Computed values

## CaGaSnH (P3m1)
PBE+D3 results
unit-cell volume (Z = 1): 81.21 Å³

## Ba2CaTaO6 (C2/m)
DFT (r2SCAN) results
unit-cell volume: 307.5 Å³
number of atoms in the cell: 20

## Zn7S5Se2 (I-4m2)
Stillinger-Weber (force field) results
unit-cell volume: 580.6 Å³
number of atoms in the cell: 28

## NaLiMn2Te4 (Pm)
DFT (PBE) results
unit-cell volume: 239.8 Å³
number of atoms in the cell: 8

## SnSi4C5 (I-4m2)
DFT (r2SCAN) results
unit-cell volume: 226.8 Å³
number of atoms in the cell: 20

## Ca6Pt3Ge5P10 (P-1)
DFT (r2SCAN) results
unit-cell volume: 1013 Å³
number of formula units Z: 2

## AlBN2 (P3m1)
rev-vdW-DF2 results
unit-cell volume (Z = 2): 63.59 Å³

## stishovite (SiO2)
DFT (PBE) results
unit-cell volume: 48.86 Å³
number of atoms in the cell: 6